Formula  Symmetry  System  Method  Remark  Result
ThCr2Si2-type SrCo2Si2  I4/mmm  -  r²SCAN  -  resistivity at 300 K (a) 18 μΩ cm; resistivity at 300 K (c) 12 μΩ cm
Li3CrH6  R-3c  -  r²SCAN  -  nearest neighbours (Cr–H) 1.71 Å; nearest neighbours (Li–H) 1.89 Å
ordered Cs0.5Rb0.5AuTeSe2  C2  +1% uniaxial strain along [100]  GGA-PBEsol  -  lowest optical phonon at the zone centre (negative if imaginary) 20.53 cm⁻¹
VO(SO4)·3H2O  P21/c  -  r²SCAN+U+rVV10  -  site moments (V) 0.72 μB
BaMg2ZnIn  I4mm  -  r²SCAN  -  quadrupole coupling size (Mg) 1.49 MHz; highest NQR line (Mg) 0.446 MHz; field gradient Vzz (Zn) -0.59 ×10²¹ V/m²; field gradient's asymmetry (Zn) 0.00; quadrupole coupling size (Zn) 1.75 MHz; highest NQR line (Zn) 0.526 MHz
SrFe2(SO3)4  P2/m  at 600 K  r²SCAN+U  -  frequency below which heat is carried in 100 nm grains (50%) 61 cm-1; frequency below which heat is carried in 100 nm grains (90%) 245 cm-1
LaPd2Ga  P6_3/mmc  -  PET-MAD-S 1.6 (machine-learned potential)  -  elastic constant C44 23.55 GPa; Poisson's ratio (Hill average) 0.358; longitudinal speed of sound in a polycrystal 3.929 km/s; transverse speed of sound in a polycrystal 1.847 km/s; elastic Debye temperature 226.3 K
L12 TiPd3  -  +1.2% biaxial strain in the (111) plane  mBEEF  -  energy relative to the unstrained cell 4.692 meV/atom; mean in-plane stress, positive in tension 4.514 GPa
cubic PdSe2  -  -  r²SCAN  -  electron phonon coupling lambda 0.84; three lowest branches share of lambda 16 %; superconducting temperature 5.7 K; superconducting temperature anisotropic 6.0 K; superconducting temperature by McMillan's formula 6.0 K; superconducting temperature by Allen and Dynes formula 6.2 K
Rb3Sn2(SO4)2Cl3  C2/m  -  r²SCAN  -  energy above hull 42 meV/atom; cohesive energy 4.05 eV/atom; density 3.41 g/cm³; formation energy with spin-orbit coupling -1.756 eV/atom
CsLiBeBr4  P21/m  -  r²SCAN+rVV10  -  nearest neighbours (Be–Br) 2.15 Å; nearest neighbours (Li–Br) 2.52 Å; nearest neighbours (Cs–Br) 3.53 Å
ZnBeTe2  Pmn2_1  H_i defect  r²SCAN+rVV10 with HSE06 band edges  -  transition level above valence band (+1/-1) 0.83 eV; transition level below conduction band (+1/-1) 1.80 eV
CaIn2F8  C2/m  interstitial In  r²SCAN with HSE06 band edges  further charges may be stable  zero phonon line (hole capture at charge +1) 4.41 eV; relaxation energy (hole capture at charge +1) 1.71 eV; mean phonon energy (hole capture at charge +1) 38 meV; lower bound on the Huang Rhys factor (hole capture at charge +1) 44.9; classical barrier to nonradiative capture (hole capture at charge +1) 1.07 eV; emission peak if radiative (hole capture at charge +1) 2.70 eV
Lu6Ni2Sn  Immm  -  r²SCAN  -  electrons per atom (filled shells, Lu 5d) 2.1; band centre from the Fermi level (filled shells, Lu 5d) -1.88 eV; electrons per atom (filled shells, Lu 4f) 14; band centre from the Fermi level (filled shells, Lu 4f) -5.07 eV; electrons per atom (filled shells, Ni 3d) 8.8; band centre from the Fermi level (filled shells, Ni 3d) -2.21 eV
CoCrSe4  P2/m  -  r²SCAN+rVV10  -  elastic constant (C44) 27.9 GPa; elastic constant (C55) 16.5 GPa; elastic constant (C66) 15.3 GPa; elastic constant (C15) -0.2 GPa; elastic constant (C25) 7.0 GPa; elastic constant (C35) -10.0 GPa
Bi4Ti3O12  Cc  -  r²SCAN  -  electron density of states mass 1.8 m_e; effective density of conduction states at 300 K 6e+19 per cm³; distance to the next conduction band 0.14 eV; hole mass 4.9 m_e; hole density of states mass 6.1 m_e; effective density of valence states at 300 K 3.8e+20 per cm³
LiTlPdF6  P4_2nm  -  r²SCAN  -  mean electron mass 0.73 electron masses
PbTe3  P4/nmm  Bi_Pb defect, 1 in 8  r²SCAN-L  -  density of states within about 0.4 eV of the Fermi level 0.464 states/eV per atom
RbYSeTe  R3m  -  rev-vdW-DF2  -  lowest optical phonon at the zone centre (negative if imaginary) 71.12 cm⁻¹
CaPdGa2Si  Imm2  -  HSE12+SOC  -  theoretical band gap 0.00 eV
Nb2CoIrSn2  Pm  -  r²SCAN  -  mean Bader basin volume (Nb) 15.4 Å³; mean Bader basin volume (Co) 16.0 Å³; mean Bader basin volume (Ir) 24.0 Å³; mean Bader basin volume (Sn) 20.7 Å³
MgAgZn2Te4  Ama2  -  r²SCAN+SOC  -  density of states within about 0.4 eV of the Fermi level 0.368 states/eV per atom
YBiO4  C2/c  -  r²SCAN+rVV10  -  energy of formation -2.24 eV per atom
ZrVFe  Imma  -  r²SCAN with spin–orbit coupling  -  orbital moments (spins along a, Zr) 0.000 μB; orbital moments (spins along c, V) -0.022 μB